Calculated properties

According to r²SCAN, ZrMoGa (No. 74) has a Vzz(Zr) of -2.55 ×10²¹ V/m², an asymmetry parameter of the electric field gradient at Zr of 0.55, a modulus of the zirconium nuclear quadrupole coupling e²Qq/h of 10.8 MHz, a highest Zr NQR frequency of 3.08 MHz, a Vzz(Mo) of 3.62 ×10²¹ V/m² and an asymmetry parameter of the electric field gradient at Mo of 0.21. According to r²SCAN, MgRuGa₂ (No. 14) has an average QTAIM atomic volume of Mg of 6.3 Å³, an average QTAIM atomic volume of Ru of 24.2 Å³ and an average QTAIM atomic volume of Ga of 17.6 Å³. At the PBEsol level, In₂Al₂AsBi₃ (No. 156) shows a lowest zone-centre optic mode frequency (negative when imaginary) of 25.03 cm-1. According to r²SCAN+rVV10, against HSE06's band edges, a Na substitutional on Mg (Na_Mg) in Mg₅Bi₂Te₂ (No. 122) has an EA − EV of 0.23 eV and a deepest defect level measured from the nearest band edge of 0.23 eV. At the r²SCAN+rVV10 level, the (100) surface of ordered In₀.₂Al₀.₈Sb (No. 82) shows an E_surf of 0.83 J m⁻². According to r²SCAN+D4, Y₂GeCl₂ (No. 166) has a mean atomic volume of 26.7 A^3/atom. According to r²SCAN+rVV10 with HSE06 band edges, a Br substitutional on Se (Br_Se) in ordered MgTe₀.₂₅Se₀.₇₅ (No. 160) (3a position (0, 0, 0.55), optimal growth conditions for forming this defect) has a midgap formation energy of 0.13 eV. At the PBEsol level, ZrCo₆Si₆ (No. 191) shows a formation energy of -0.69 eV/atom. According to r²SCAN+rVV10, SrSb₂F₁₂ (No. 5) has an effective mass of electrons at an angle of 3° to the normal of the ab plane of 0.79 m₀ and an effective mass of electrons in the plane perpendicular to that direction of 0.86 m₀. At the r²SCAN+rVV10 level, an Au(110) [Fm3̄m]/InN(112̄0) [P6₃mc] junction (remark: this method failed a lab check: work of separation) shows an interfacial work of separation of 1.70 J m⁻². According to r²SCAN, Cd₆ZnTe₇ (No. 160) has a lowest zone-centre optic mode frequency (negative when imaginary) of 16.88 cm-1, an average lattice thermal conductivity at 300 K of 3.911 W/mK, an in-plane (⊥ c) lattice thermal conductivity at 300 K of 3.891 W/mK, a phonon thermal conductivity along the c-axis at 300 K of 3.952 W/mK and an isotropic average of the lattice thermal conductivity tensor at 300 K in the absence of isotopic disorder of 3.966 W/mK. At the r²SCAN+rVV10 shifted to the HSE06 gap level, Cs₂LiNbS₄ (No. 2) shows a photon energy hν at the 1 per micron onset of direct absorption of 3.51 eV, a theoretical optical absorption onset relative to Eg of 0.11 eV, a photon energy hν at the 10 per micron onset of direct absorption of 3.63 eV, a linear absorption coefficient (direct transitions, 589 nm) of 0.00 per μm and an ideal PCE at 0.5 μm absorber thickness (direct transitions only) of 1.2 %. At the DD-RSH-CAM level, Li on Hg's site in HgTe (P3221) (remark: further charges may be stable) shows an ε(1+/1-) − Ev of 0.11 eV and an Ec − ε(1+/1-) of 0.83 eV. At the LDA level, CuGaI₄ (No. 82) shows a modulus of elasticity in shear of 10 GPa and an elastic modulus of 26 GPa. At the HSE06 level, Rb₂OsBr₄Cl₂ (No. 12) shows a theoretical band-gap energy of 1.55 eV. According to r²SCAN, HfZr₂TiCu₂ (No. 99) has a L* value of 81, a CIELAB red-green coordinate a* of -2, a colour coordinate b* of -2 and a C* value in CIELAB color space of 3.